First-principles data

| Crystal | Symmetry | System | Theory | Resistivity from phonons at 300 K (in the basal plane) [μΩ cm] | Resistivity from phonons at 300 K (along c) [μΩ cm] | Electron-phonon coupling constant λ | Electrons' mean free path at 300 K [nm] |
|---|---|---|---|---|---|---|---|
| CaY2SnN | P4/mmm | - | r2SCAN | 36.38 | 38.80 | 0.314 | 6.279 |
| Mg3Pd2In | P4/mmm, #123 | - | r2SCAN | 6.826 | 6.829 | 0.278 | 17.76 |
| BaMgPt2Si | I-4m2, #119 | - | r2SCAN | 30.65 | 72.41 | 0.699 | 3.678 |
| Ti2VPt | P4/mmm, #123 | keeping the Hf2VPt lattice | PBEsol | 35.96 | 61.28 | 0.747 | 2.249 |